## K2RbBr3 in Immm
r²SCAN+rVV10 results
EFG tensor eigenvalue V_zz for Rb: 1.01 ×10²¹ V/m²
EFG asymmetry parameter η at the Rb site: 0.68
Rb quadrupolar coupling constant C_Q (absolute value): 3.26 MHz
highest pure quadrupole resonance frequency of rubidium: 1.75 MHz
EFG tensor eigenvalue V_zz for K: 0.26 ×10²¹ V/m²
EFG asymmetry parameter η at the K site: 0.78

## Zr3Hf2Se7Te3 in Cm, atomically thin sheet, 2L
rVV10 results
computed energy gap: 0.00 eV

## 2H-molybdenum disulphide in P6_3/mmc, (N_S + Se_S) complex
r2SCAN results
remark: N_S–Se_S(-1) has its parts in two layers
minimum computed energy of the pair at 4.44 Å relative to the pair at its shortest separation (total charge -1): 0.04 eV
minimum computed energy of the pair at 4.77 Å relative to the pair at its shortest separation (total charge -1): 0.01 eV

## Al7InN8 in Cm
r2SCAN results
stiffness coefficient c46: 2.7 GPa

## Pt3IrCa2Si4 in C222, point defect Ti_Ca, substituted fraction x = 1/6
HSEsol results
density of states within about 0.4 eV of the Fermi energy: 0.272 states/eV per atom

## BaAg2C2O6 in P-3
r²SCAN+rVV10 results
energy above the hull (EAH): 121 meV atom⁻¹
cohesive energy of the solid: 5.22 eV/atom
theoretical density: 4.76 g/cm³

## Fe3Al2Si4 in Cmcm
r2SCAN results
E_f: -0.25 eV/atom

## low quartz (silicon dioxide), (Mg_Si + H_i) complex
HSE06 results
remark: the host may rearrange around Mg_Si–H_i(+1); the host may rearrange around Mg_Si(0)
pairing energy (isolated defects minus complex) for Mg_Si[0] + H_i[+] ⇌ (Mg_Si-H_i)[+]: 1.83 eV

## Zn4KAs3 in R-3m
r²SCAN shifted to the HSE06 gap results
computed blueshift of the absorption onset from the bandgap: 0.83 eV
direct absorption onset at α = 10 μm⁻¹: 1.90 eV
α_dir(589 nm): 27 per μm
maximum theoretical PV efficiency for a 0.5-micrometer-thick absorber (direct absorption only): 14.4 %

## In4AlP3As2 in I-4m2, on the lattice of In4AlP3Sb2
PBEsol results
elastic stiffness c44: 38.09 GPa
polycrystalline Poisson's ratio ν (Hill average): 0.203
polycrystalline longitudinal elastic wave velocity v_l: 4.324 km/s
shear sound speed (polycrystalline): 2.641 km/s
Debye temperature Θ_D from the average sound velocity: 286.5 K

## Sn2AgSb3 in Cc, (001) surface, outermost layer 3 Sb, subsurface 2 Sn
r²SCAN+rVV10 results
work function: 4.93 eV

## Cr3FrSe3 in P6_3/m
r2SCAN results
energy above the hull (EAH): 0.0 meV atom⁻¹
theoretical density: 5.43 g/cm³
energy of formation including the spin-orbit interaction: -0.857 eV/atom

## Ag2TeI6 in R-3
r²SCAN+D3(BJ) results
hole effective mass m_h* harmonically averaged over directions: 0.799 mₑ
Voigt–Reuss–Hill shear modulus: 7.81 GPa
aggregate Young's modulus Y (VRH): 20.29 GPa
elastic stiffness c11: 35.15 GPa
elastic stiffness c12: 14.89 GPa

## Rb2LiInAs2 in Ibam
r²SCAN+rVV10 results
number of electrons in occupied 4p states per Rb atom: 6.0
centroid of the occupied Rb 4p PDOS (E_VBM = 0): -12.01 eV
number of electrons in occupied 5s states per In atom: 1.0
centroid of the occupied In 5s PDOS (E_VBM = 0): -5.64 eV
number of electrons in occupied 5p states per In atom: 1.8
number of electrons in occupied 4s states per As atom: 1.7

## Ta4W3Mn in P4/mmm
r2SCAN results
mean Bader charge on tantalum atoms: 0.70 e
mean Bader charge on tungsten atoms: -0.72 e
mean Bader charge on manganese atoms: -0.64 e

## Cs3Ho2YS6 in C2/m
r²SCAN+rVV10 shifted to the HSE06 gap results
remark: 4f levels left out
direct absorption onset at α = 1 μm⁻¹: 3.63 eV
computed blueshift of the absorption onset from the bandgap: 0.61 eV
direct absorption onset at α = 10 μm⁻¹: 3.78 eV
α_dir(589 nm): 0.00 per μm
maximum theoretical PV efficiency for a 0.5-micrometer-thick absorber (direct absorption only): 0.7 %

## MgCuP2O7 in P-1
r2SCAN results
minimum phosphorus–oxygen bond distance d_min: 1.50 Å
minimum copper–oxygen bond distance d_min: 1.94 Å
minimum magnesium–oxygen bond distance d_min: 2.02 Å

## AlAsO4 (aluminium arsenate) in P3_121
r2SCAN results
largest thickness-shear coupling k²: 4.2 %
largest thin-film piezoelectric coefficient e_31,f: 0.28 C m⁻²
max. energy harvesting FoM: 1.8 GPa

## C8H4N2 in P2_1/c, P = 3 GPa
SCAN0 results
computed smallest valence-to-conduction band gap at the same k-point: 4.713 eV

## Mg4Pd5Ga in P4/mmm
r2SCAN results
volume per atom: 15.5 A^3/atom

## monoclinic gallium(III) oxide, (20-1) surface, outermost layer Ga, subsurface O
r2SCAN results
computed E_g(surface): 2.68 eV

## GaPd2CaSi in P4/nmm
r2SCAN results
remark: metallic, and in good metals electrons carry most of the heat
Pugh's ductility index (B/G): 3.57
compressional wave velocity: 4.74 km/s
transverse acoustic velocity: 2.14 km/s
average speed of sound: 2.42 km/s
T_Debye: 274 K
minimum lattice contribution to the thermal conductivity: 0.73 W/m-K

## Al3Zn2Ag6 in R-3m
r2SCAN results
maximum ρλ over the transport axes: 14.6 ×10⁻¹⁶ Ω m²

## Cu2CaSi2 in I4/mmm, point defect V_Si[0], Si-rich chemical potentials
r2SCAN results
formation energy before relaxation: 2.18 eV
ΔM_net: 0.0 Bohr magnetons